{"compound": "Cs2LiVS4", "space_group": "Fddd", "method": "r2SCAN+rVV10 and r2SCAN", "centre of the most intense infrared absorption band [1/cm]": 434, "highest infrared intensity among the vibrational modes [km/mol]": 921, "summed IR intensity ΣI_IR [km/mol]": 1729, "highest polar LO phonon frequency [1/cm]": 519}
{"compound": "chalcopyrite AgInSe2", "space_group": "I-42d", "method": "HSE06", "calculated minimum direct band gap [eV]": 0.96, "measured": "band gap = 1.24 eV (chalcopyrite)"}
{"compound": "Rb3K2NpO6", "space_group": "C2/m, monoclinic", "method": "r2SCAN", "calculated electronic band gap [eV]": 1.60}
{"compound": "AgZn5", "space_group": "P-62m, hexagonal", "method": "r2SCAN", "remark": "metallic, and in good metals electrons carry most of the heat", "electronic thermal conductivity from the Wiedemann–Franz law at room temperature [W/m·K]": 120, "Pugh's ratio B/G": 1.75, "compressional wave velocity [km s⁻¹]": 4.63, "sound velocity v_T (shear mode) [km s⁻¹]": 2.64, "average acoustic velocity [km s⁻¹]": 2.93, "Θ_D [K]": 358, "lower limit of lattice thermal conductivity [W/m·K]": 0.93}
{"compound": "BaMgO2", "space_group": "Cmcm, orthorhombic", "system": "oxygen vacancy defect (Vac_{O}), at (0, 0, 0), Wyckoff 4a", "method": "r2SCAN with HSE06 band edges", "remark": "further charges may be stable", "(+1/+2) level relative to the valence band maximum [eV]": 2.38, "(+1/+2) level's depth below the conduction band minimum [eV]": 2.31, "(0/+1) level relative to the valence band maximum [eV]": 3.48, "(0/+1) level's depth below the conduction band minimum [eV]": 1.20}
{"compound": "ordered Cd0.25Hg0.5Zn0.25S", "space_group": "P3m1, trigonal", "method": "PBEsol", "Voigt–Reuss–Hill shear modulus [GPa]": 18.60, "VRH Young's modulus [GPa]": 50.80, "second-order elastic constant C11 [GPa]": 84.66, "second-order elastic constant C12 [GPa]": 50.63, "second-order elastic constant C13 [GPa]": 46.58}
{"compound": "TiAl(110) [P4/mmm]/KErS2(0001) [R-3m] stack", "method": "r2SCAN+rVV10 with HSE06 band edges", "remark": "this method failed a lab check: a barrier's change between two metals on one substrate; 4f levels left out", "barrier height Φ_Bn [eV]": 2.92, "barrier height Φ_Bp [eV]": 0.28}
{"compound": "LaPt6Ga4", "space_group": "P-6m2", "method": "r2SCAN", "E_f [eV/atom]": -0.87}
{"compound": "Pb5Si4C3", "space_group": "Pm, monoclinic", "method": "r2SCAN", "volume [A^3/atom]": 23.1}
{"compound": "La2SnBi6", "space_group": "C2/m, monoclinic", "method": "r2SCAN+rVV10", "remark": "metallic, and in good metals electrons carry most of the heat", "Pugh's ratio B/G": 2.08, "compressional wave velocity [km s⁻¹]": 2.65, "sound velocity v_T (shear mode) [km s⁻¹]": 1.43, "average acoustic velocity [km s⁻¹]": 1.60, "Θ_D [K]": 150, "lower limit of lattice thermal conductivity [W/m·K]": 0.30}
{"compound": "LaMnSi2", "space_group": "Cmcm, orthorhombic", "method": "r2SCAN+SOC", "orbital moment μ_L of La for b-axis magnetisation [μB]": -0.001}
{"compound": "Sr2ZnN2", "space_group": "I4/mmm, tetragonal", "system": "nitrogen self-interstitial (N_{i}), growth conditions giving the lowest defect formation energy", "method": "r2SCAN with HSE06 band edges", "defect formation energy at mid-gap [eV]": 2.58}
{"compound": "Bi6CoO8(SO4)2", "space_group": "C2, monoclinic", "method": "r2SCAN+U", "bulk modulus B [GPa]": 52}
{"compound": "CuAg", "space_group": "P4/nmm, tetragonal", "method": "r2SCAN, harmonic", "minimum optical phonon frequency at q = 0 (r2SCAN, imaginary given as negative) [1/cm]": 38, "highest optical phonon frequency at the Gamma point calculated with r2SCAN without LO/TO splitting [1/cm]": 241, "minimum r2SCAN phonon frequency at cell-doubling zone-boundary points (negative if imaginary) [1/cm]": 14, "wavenumber of the largest imaginary mode at the r²SCAN level (written as negative, 0 if absent) [1/cm]": 0, "highest phonon frequency calculated with r2SCAN [1/cm]": 250, "centre of gravity of the r²SCAN vibrational density of states [1/cm]": 136}
{"compound": "a-HfO2/crystalline W3VC4 interface, interfacial oxygen 2 nm⁻²", "method": "r2SCAN with HSE06 band edges", "remark": "a learned potential made the glass; doubtful", "barrier height Φ_Bp [eV]": 3.298}
{"compound": "LaGaOS2", "space_group": "Pbcm, orthorhombic", "system": "gallium vacancy defect (Vac_{Ga})", "method": "HSE06", "(-1/+1) level relative to the valence band maximum [eV]": 0.70, "(-1/+1) level's depth below the conduction band minimum [eV]": 2.34, "(-3/-1) level relative to the valence band maximum [eV]": 1.45, "(-3/-1) level's depth below the conduction band minimum [eV]": 1.59}